We ran r2SCAN+rVV10 on LaTeCl (P4/nmm, No. 129) and found that its maximum phonon frequency is 256 cm^-1, its highest LO phonon frequency at Γ is 247 cm^-1, its DOS-weighted average phonon frequency ω_av is 128 cm^-1, its Θ_D from the first moment of the phonon DOS is 245 K, its max. phononic bandgap width is 0 cm^-1 and its zero-point energy (ZPE) is 23.7 meV atom⁻¹.
We ran r2SCAN+rVV10 on HgYCsSe3 (Cmcm, No. 63) and found that its maximum phonon frequency is 216 cm^-1, its highest LO phonon frequency at Γ is 216 cm^-1, its DOS-weighted average phonon frequency ω_av is 108 cm^-1, its Θ_D from the first moment of the phonon DOS is 208 K, its max. phononic bandgap width is 0 cm^-1 and its zero-point energy (ZPE) is 20.1 meV atom⁻¹.
We ran DFT (r2SCAN) on Na4ScSbO6 (C2) and found that its maximum phonon frequency is 649 cm^-1, its highest LO phonon frequency at Γ is 649 cm^-1, its DOS-weighted average phonon frequency ω_av is 329 cm^-1, its Θ_D from the first moment of the phonon DOS is 632 K, its max. phononic bandgap width is 0 cm^-1 and its zero-point energy (ZPE) is 61.3 meV atom⁻¹.
When InY2SbO7 (Imma, No. 74) is calculated with DFT (r2SCAN), the maximum phonon frequency is 813 cm^-1, the DOS-weighted average phonon frequency ω_av is 346 cm^-1, the Θ_D from the first moment of the phonon DOS is 663 K, the max. phononic bandgap width is 20 cm^-1, the zero-point energy (ZPE) is 64.3 meV atom⁻¹ and the gravimetric heat capacity at constant volume (298 K) is 0.404 J/(g K).
We ran r2SCAN+rVV10 on Ga3AlSb4 (P-43m) and found that its maximum phonon frequency is 324 cm^-1, its highest LO phonon frequency at Γ is 324 cm^-1, its DOS-weighted average phonon frequency ω_av is 161 cm^-1, its Θ_D from the first moment of the phonon DOS is 308 K, its max. phononic bandgap width is 80 cm^-1 and its zero-point energy (ZPE) is 29.9 meV atom⁻¹.
When InZnAgTe3 (Cm, No. 8) is calculated with r2SCAN+rVV10, the maximum phonon frequency is 200 cm^-1, the highest LO phonon frequency at Γ is 200 cm^-1, the DOS-weighted average phonon frequency ω_av is 110 cm^-1, the Θ_D from the first moment of the phonon DOS is 212 K, the max. phononic bandgap width is 0 cm^-1 and the zero-point energy (ZPE) is 20.5 meV atom⁻¹.
We ran r2SCAN+rVV10 on ZnAl2Te2Se2 (P1) and found that its maximum phonon frequency is 375 cm^-1, its highest LO phonon frequency at Γ is 375 cm^-1, its DOS-weighted average phonon frequency ω_av is 178 cm^-1, its Θ_D from the first moment of the phonon DOS is 341 K, its max. phononic bandgap width is 77 cm^-1 and its zero-point energy (ZPE) is 33.1 meV atom⁻¹.
When Cu3Cs4F10 (C2, No. 5) is calculated with DFT (r2SCAN), the maximum phonon frequency is 515 cm^-1, the highest LO phonon frequency at Γ is 515 cm^-1, the DOS-weighted average phonon frequency ω_av is 196 cm^-1, the Θ_D from the first moment of the phonon DOS is 376 K, the max. phononic bandgap width is 47 cm^-1 and the zero-point energy (ZPE) is 36.4 meV atom⁻¹.